| Compound | Symmetry | Theory | Result |
|---|---|---|---|
| ZnNi7As2 | I4/mmm | DFT (r2SCAN) | Zn-site Vzz -0.87 ×10²¹ V/m²; quadrupole asymmetry parameter for zinc 0.00; magnitude of CQ(Zn) 2.57 MHz; position of the highest-frequency peak in the zinc NQR spectrum 0.772 MHz; As-site Vzz 0.15 ×10²¹ V/m²; quadrupole asymmetry parameter for arsenic 0.00 |
| GaIrTh | P-62m | DFT (r2SCAN) | Th-site Vzz 23.9 ×10²¹ V/m²; quadrupole asymmetry parameter for thorium 0.72; magnitude of CQ(Th) 1795 MHz; position of the highest-frequency peak in the thorium NQR spectrum 497 MHz; Ga-site Vzz -6.95 ×10²¹ V/m²; quadrupole asymmetry parameter for gallium 0.46 |